Crystal & Space group & Method & Remark & Result \\
\hline
P-31c Ti3O(10-10) on Fm-3m TbN(100) & - & r²SCAN+rVV10 with HSE06 band edges & this method failed a lab check: a barrier's change between two metals on one substrate; 4f levels left out & n-type Schottky barrier height -0.25 eV; p-type Schottky barrier height 0.98 eV \\
SrLaSe2F & P4/nmm & r²SCAN+rVV10 & - & average partial charge on strontium by Bader partitioning 1.65 e; average partial charge on lanthanum by Bader partitioning 1.81 e; average partial charge on selenium by Bader partitioning -1.29 e; average partial charge on fluorine by Bader partitioning -0.87 e \\
tetragonal MnPd$_5$Zn$_2$ & I4/mmm & DFT (r2SCAN) & - & average partial charge on manganese by Bader partitioning 0.95 e; average partial charge on palladium by Bader partitioning -0.39 e; average partial charge on zinc by Bader partitioning 0.49 e \\
monoclinic BaPd$_2$Sn & C2/m & hybrid DFT (HSE06) & - & calculated energy gap 0.00 eV \\